| formula | symmetry | method | electron-phonon coupling constant λ | electrons' mean free path at 300 K [nm] |
|---|---|---|---|---|
| TaMoPd₂ | Cmmm, orthorhombic | r2SCAN meta-GGA | 0.431 | 6.358 |
| MoW₃ | P2/m, monoclinic | r2SCAN meta-GGA | 0.289 | 17.05 |